Simulation summary

We ran DFT (PBEsol) on ordered Sn0.25Si0.75Pb2 (space group P3m1, #156) and found that its volume of the unit cell is 375.6 Å³, its number of atoms in the cell is 12 and its volume per atom is 31.30 Å³.
We ran rVV10 on AlN (space group P-6m2, #187) and found that its volume of the unit cell (4 atoms) is 51.44 Å³.
When NiPtW2 (space group Pmmm, #47) is calculated with EAM (force field), the volume of the unit cell is 60.78 Å³, the number of atoms in the cell is 4 and the volume per atom is 15.19 Å³.
We ran r2SCAN meta-GGA on Ni3La2As4 (space group P-4m2, #115) and found that its volume of the unit cell (9 atoms) is 167.8 Å³.
When AgS (space group C2/m, #12) is calculated with DFT (PBEsol), the volume of the unit cell (8 atoms) is 148.7 Å³.
We ran r2SCAN meta-GGA on CuCa2PS (space group P63/mmc, #194) and found that its volume of the unit cell (Z = 2) is 202.2 Å³ and its volume per atom is 20.22 Å³.
We ran r2SCAN meta-GGA on MnSi2 (space group Fddd) and found that its volume of the unit cell is 279.1 Å³, its number of formula units Z is 8 and its volume per atom is 11.63 Å³.
We ran MS-PBEl on CaKI3 (space group R-3, #148) and found that its volume of the unit cell (hexagonal axes) is 1470 Å³, its number of atoms in the cell is 30 and its volume per atom is 48.99 Å³.
When SrCaGa2 (space group Amm2) is calculated with DFT (PBEsol), the volume of the unit cell is 217.8 Å³ and the number of formula units Z is 2.
When AlGaLu2O6 (space group R3, #146) is calculated with MACE-MPA-0 (machine-learned potential), the volume of the unit cell (hexagonal axes) is 330.4 Å³, the number of formula units Z is 3 and the volume per atom is 11.01 Å³.
We ran r2SCAN meta-GGA on CdPb4Te5 (space group Immm, #71) and found that its volume of the unit cell (20 atoms) is 671.0 Å³ and its volume per atom is 33.55 Å³.
When wurtzite CdTe (space group P63mc, #186) is calculated with PET-OMat-S (machine-learned potential), the volume of the unit cell (4 atoms) is 145.5 Å³.